DFT results

According to r2SCAN meta-GGA, CsPt(PO4)2 (R-3) has an O 2p electron count per atom (filled states) of 4.9 and an O 2p-band center vs. E_F (occupied states) of -3.20 eV. According to r2SCAN meta-GGA, VAl28 (I-43m) has a V 3d electron count per atom (filled states) of 3.9, a V 3d-band center vs. E_F (occupied states) of -1.43 eV, an Al 3p electron count per atom (filled states) of 2.1 and an Al 3p-band center vs. E_F (occupied states) of -4.41 eV. At the r2SCAN meta-GGA level, Ti6In2S (P-62m) shows a Ti 3d electron count per atom (filled states) of 3.0, a Ti 3d-band center vs. E_F (occupied states) of -1.28 eV, an In 5s electron count per atom (filled states) of 1.2, an In 5s-band center vs. E_F (occupied states) of -6.03 eV, an In 5p electron count per atom (filled states) of 2.6 and an In 5p-band center vs. E_F (occupied states) of -2.32 eV. At the r2SCAN meta-GGA level, LaSiF7 (P21/c) shows a F 2p electron count per atom (filled states) of 5.6 and a fluorine 2p band centre (filled states only, valence band top at zero) of -1.68 eV. At the r2SCAN+U+rVV10 level, KTlCo2Cl6 (C2/c) shows a K 3p electron count per atom (filled states) of 6.0, a potassium 3p band centre (filled states only, valence band top at zero) of -11.40 eV, a Tl 6s electron count per atom (filled states) of 2.0, a thallium 6s band centre (filled states only, valence band top at zero) of -2.90 eV, a Tl 6p electron count per atom (filled states) of 0.7 and a Co 3d electron count per atom (filled states) of 7.2. According to r2SCAN meta-GGA, Rb2PaTe3O12 (R-3m) has a Te 5s electron count per atom (filled states) of 0.8, a Te 5s-band center vs. E_F (occupied states) of -11.10 eV, a Te 5p electron count per atom (filled states) of 1.2, a Te 5p-band center vs. E_F (occupied states) of -7.86 eV, an O 2p electron count per atom (filled states) of 4.8 and an O 2p-band center vs. E_F (occupied states) of -4.65 eV. According to r2SCAN+rVV10, CaPb2SnSe4 (P2/m) has a Pb 6s electron count per atom (filled states) of 2.0, a lead 6s band centre (filled states only, valence band top at zero) of -8.09 eV, a Pb 6p electron count per atom (filled states) of 1.6, a Sn 5s electron count per atom (filled states) of 1.9, a tin 5s band centre (filled states only, valence band top at zero) of -6.10 eV and a Sn 5p electron count per atom (filled states) of 1.7. At the r2SCAN meta-GGA level, Mg4Ag3Ga4 (C2/m) shows an Ag 4d electron count per atom (filled states) of 9.8, an Ag 4d-band center vs. E_F (occupied states) of -5.63 eV, a Ga 4s electron count per atom (filled states) of 1.4, a Ga 4s-band center vs. E_F (occupied states) of -6.55 eV, a Ga 4p electron count per atom (filled states) of 2.9 and a Ga 4p-band center vs. E_F (occupied states) of -3.33 eV. According to r2SCAN meta-GGA, Rb2YbP2O7 (C2/c) has a Rb 4p electron count per atom (filled states) of 5.9, a Rb 4p-band center vs. E_F (occupied states) of -14.32 eV, an Yb 5d electron count per atom (filled states) of 0.7, an Yb 5d-band center vs. E_F (occupied states) of -8.33 eV and an Yb 4f-band center vs. E_F (occupied states) of -0.05 eV. At the r2SCAN meta-GGA level, Mg5Rh2AgBi2 (P4/mbm) shows a Rh 4d electron count per atom (filled states) of 8.9, a Rh 4d-band center vs. E_F (occupied states) of -1.99 eV, an Ag 4d electron count per atom (filled states) of 9.9, an Ag 4d-band center vs. E_F (occupied states) of -5.45 eV, a Bi 6s electron count per atom (filled states) of 1.9 and a Bi 6s-band center vs. E_F (occupied states) of -11.11 eV. At the r2SCAN meta-GGA level, silver arsenate (Ag3AsO4) (P-43n) shows an O 2p electron count per atom (filled states) of 5.0 and an oxygen 2p band centre (filled states only, valence band top at zero) of -4.04 eV. According to r2SCAN meta-GGA, PrPtGa (Pnma) has a Ga 4p electron count per atom (filled states) of 2.1 and a Ga 4p-band center vs. E_F (occupied states) of -2.70 eV. According to r2SCAN meta-GGA, rubidium diuranate (Rb2U2O7) (P21/c) has a Rb 4p electron count per atom (filled states) of 6.0, a rubidium 4p band centre (filled states only, valence band top at zero) of -9.16 eV, a U 6d electron count per atom (filled states) of 1.7, a uranium 6d band centre (filled states only, valence band top at zero) of -3.32 eV, a U 5f electron count per atom (filled states) of 2.5 and a uranium 5f band centre (filled states only, valence band top at zero) of -1.96 eV. At the r2SCAN+rVV10 level, CsRbIn2I8 (R-3) shows a Cs 5p electron count per atom (filled states) of 6.0, a cesium 5p band centre (filled states only, valence band top at zero) of -7.27 eV, a Rb 4p electron count per atom (filled states) of 6.0, a rubidium 4p band centre (filled states only, valence band top at zero) of -9.85 eV, an In 5s electron count per atom (filled states) of 1.0 and an indium 5s band centre (filled states only, valence band top at zero) of -5.51 eV. According to r2SCAN+rVV10, Rb6Au3ICl2 (C2/m) has a Rb 4p electron count per atom (filled states) of 6.0, a rubidium 4p band centre (filled states only, valence band top at zero) of -9.87 eV, an Au 5d electron count per atom (filled states) of 10, a gold 5d band centre (filled states only, valence band top at zero) of -1.12 eV, an I 5p electron count per atom (filled states) of 5.7 and an iodine 5p band centre (filled states only, valence band top at zero) of -1.12 eV. According to r2SCAN+rVV10, C8H20N2O9 (C2/c) has a N 2p electron count per atom (filled states) of 4.0 and a nitrogen 2p band centre (filled states only, valence band top at zero) of -6.69 eV. At the r2SCAN meta-GGA level, La3Al2Sn2 (Immm) shows a Sn 5s electron count per atom (filled states) of 1.3, a Sn 5s-band center vs. E_F (occupied states) of -7.60 eV, a Sn 5p electron count per atom (filled states) of 2.9 and a Sn 5p-band center vs. E_F (occupied states) of -2.18 eV. According to r2SCAN meta-GGA, HfZr2Al (P4/mmm) has a Hf 5d electron count per atom (filled states) of 2.9, a Hf 5d-band center vs. E_F (occupied states) of -1.46 eV, a Zr 4d electron count per atom (filled states) of 3.1, a Zr 4d-band center vs. E_F (occupied states) of -1.57 eV, an Al 3p electron count per atom (filled states) of 2.3 and an Al 3p-band center vs. E_F (occupied states) of -2.59 eV. At the r2SCAN+rVV10 level, Rb3MgCd2Br9 (P-3m1) shows a Rb 4p electron count per atom (filled states) of 6.0, a rubidium 4p band centre (filled states only, valence band top at zero) of -9.38 eV, a Cd 4d electron count per atom (filled states) of 10, a cadmium 4d band centre (filled states only, valence band top at zero) of -7.34 eV, a Br 4p electron count per atom (filled states) of 5.7 and a bromine 4p band centre (filled states only, valence band top at zero) of -1.30 eV. At the r2SCAN+rVV10 level, C20H28Na2O26Zn (C2/m) shows an O 2p electron count per atom (filled states) of 4.8 and an oxygen 2p band centre (filled states only, valence band top at zero) of -3.21 eV. According to r2SCAN meta-GGA, Ta2Zn3Ge (P63/mmc) has a Ge 4p electron count per atom (filled states) of 3.5 and a Ge 4p-band center vs. E_F (occupied states) of -4.62 eV. At the r2SCAN meta-GGA level, Ca6Au2N3Cl (P-3m1) shows an Au 5d electron count per atom (filled states) of 9.9, a gold 5d band centre (filled states only, valence band top at zero) of -3.22 eV, a N 2p electron count per atom (filled states) of 4.9, a nitrogen 2p band centre (filled states only, valence band top at zero) of -0.39 eV, a Cl 3p electron count per atom (filled states) of 5.8 and a chlorine 3p band centre (filled states only, valence band top at zero) of -4.69 eV. According to r2SCAN+U, Na3Ba2NpO6 (C2/m) has a Ba 5p electron count per atom (filled states) of 5.9, a barium 5p band centre (filled states only, valence band top at zero) of -12.11 eV, a Np 6d electron count per atom (filled states) of 1.7, a neptunium 6d band centre (filled states only, valence band top at zero) of -3.69 eV, a Np 5f electron count per atom (filled states) of 3.6 and a neptunium 5f band centre (filled states only, valence band top at zero) of -1.68 eV. At the r2SCAN meta-GGA level, ScMg3Ag2 (P63/mmc) shows a Sc 3d electron count per atom (filled states) of 2.0, a Sc 3d-band center vs. E_F (occupied states) of -1.23 eV, an Ag 4d electron count per atom (filled states) of 9.8 and an Ag 4d-band center vs. E_F (occupied states) of -5.25 eV.